formula, space group, theory, result
SrCaCd₂P₃, "Cm, monoclinic", r2SCAN, unit cell volume (28 atoms) 658.3 Å³
Ca6Ti5GeO18, P21, r2SCAN, volume of the conventional unit cell (Z = 2) 660.6 Å³
AgZnGaSe3, I-42d, HSE06+D3, volume of the unit cell (Z = 8) 1120 Å³; volume per atom 23.33 Å³
Sn₂SeS, "P4/mmm, tetragonal", SevenNet-0 (machine-learned potential), cell volume 105.7 Å³; number of formula units Z 1
Sr₂Ru₅Ga₉, "I4/mmm, tetragonal", r2SCAN, unit cell volume (Z = 2) 527.7 Å³; volume per atom 16.49 Å³
Cs2K2HgAs2, R-3m, r2SCAN+rVV10, "cell volume V (hexagonal axes, Z = 3) 882.0 Å³"
Cs₂NaSb, "P6₃/mmc, hexagonal", HSE06+D3, cell volume (8 atoms) 333.6 Å³; volume per atom 41.70 Å³
BaSrGa₄O₈, "P3̄1m, trigonal", r2SCAN+D3(BJ)-ATM, cell volume 202.4 Å³; number of formula units Z 1